r2SCAN+rVV10 gives C4H18B10N2 (space group C2/c) a formation energy of -0.08 eV/atom. r2SCAN+rVV10 gives C17H18N2O2 (space group P-1) a volume of 8.8 Å³/atom. r2SCAN gives the (001) surface plane of ZnAs2 (space group P21/c) (ZnAs termination above ZnAs and 2 As) a tensile surface stress averaged over directions of 1.6 N/m. r2SCAN+rVV10 gives SnO2 (101) with a Ni3N (10-11) overlayer a shortest distance across of 1.81 Å and an interface dipole of -1.40 eV.